Calculations on La4CuAl3 in P4/mmm with r2SCAN meta-GGA yield an EFG tensor eigenvalue Vzz for Cu of -1.34 ×10²¹ V/m², an EFG asymmetry parameter η at the Cu site of 0.00, a magnitude of the Cu quadrupole coupling constant of 7.13 MHz and a highest Cu NQR frequency of 3.56 MHz. Calculations on Tl2BaCeF8 in Pmmm with r2SCAN meta-GGA yield an EFG tensor eigenvalue Vzz for Ce of -12.1 ×10²¹ V/m² and an EFG asymmetry parameter η at the Ce site of 0.43. With r2SCAN meta-GGA, we obtain for chalcopyrite ZnSiP2 in I-42d an EFG tensor eigenvalue Vzz for Zn of 1.27 ×10²¹ V/m², an EFG asymmetry parameter η at the Zn site of 0.00, a magnitude of the Zn quadrupole coupling constant of 3.74 MHz, a highest Zn NQR frequency of 1.12 MHz, an EFG tensor eigenvalue Vzz for Si of -0.062 ×10²¹ V/m² and an EFG asymmetry parameter η at the Si site of 0.00. With r2SCAN meta-GGA, we obtain for RbUO2(AsO4) in C2/c an EFG tensor eigenvalue Vzz for Rb of -4.08 ×10²¹ V/m², an EFG asymmetry parameter η at the Rb site of 0.28, a magnitude of the Rb quadrupole coupling constant of 13.2 MHz, a highest Rb NQR frequency of 6.67 MHz, an EFG tensor eigenvalue Vzz for U of 86.1 ×10²¹ V/m² and an EFG asymmetry parameter η at the U site of 0.20.